Simulation summary

* niobium nickel arsenide NbNiAs (No. 62): r²SCAN G-modulus 78.9 GPa, tensile modulus 209 GPa, transverse contraction ratio 0.33, volumetric mass density 8.87 g/cc, bulk modulus (K) 200 GPa, elastic anisotropy (universal index) 0.14
* hafnium titanium gold carbide Hf₂TiAuC (No. 123): r²SCAN magnitude of e²qQ/h at the Ti site 81.7 MHz, max. NQR freq. (Ti) 17.5 MHz, EFG Vzz (C) -0.19 ×10²¹ V/m², EFG asymmetry (C) 0.00
* Rh4Al (I4/m): r²SCAN elastic modulus c16 -36.3 GPa
* intermetallic Sc₂IrPt (No. 123), (102)-oriented surface, Sc₂IrPt-terminated, with Sc₂IrPt beneath: r²SCAN surface energy γ 1.5 J m⁻²